[r²SCAN+rVV10] Ba₃YScS₆ (space group R-3c, #167), 600 K: median free path (heat carriers) = 15 nm, median speed (heat carriers) = 2.5 km/s, median lifetime (heat carriers) = 5.5 ps
[r²SCAN] Ca3Al11 (space group Immm): states at the Fermi level per eV per atom of its element (Ca 3d) = 0.34, states at the Fermi level per eV per atom of its element (Al 3p) = 0.25